We ran AM05 on orthorhombic La2Mg (No. 63) (under biaxial strain of -1% in the (001) plane) and found that its DOS near EF (about ±0.2 eV) is 1.140 states/eV per atom.